First-principles data

compound  symmetry  method  result
nickel stannate  R-3  r2SCAN+U  Pugh's ductility index (B/G) 2.21; longitudinal sound velocity vL 6.61 km s⁻¹; vt 3.51 km s⁻¹; average sound velocity 3.93 km s⁻¹; Debye temperature (ΘD) 523 K; minimum phonon thermal conductivity 1.5 W m⁻¹ K⁻¹
B2 PdSc  -  r2SCAN meta-GGA  absorption cross section per unit volume of a small sphere in water from 400 to 700 nm 32 μm²/μm³; absorption cross section per unit volume of a small sphere in water from 700 to 1350 nm 6.2 μm²/μm³